DFT results

At the r²SCAN level, LiMn2Te3 (Imm2, orthorhombic) shows a volume of 31.0 Å³ per atom.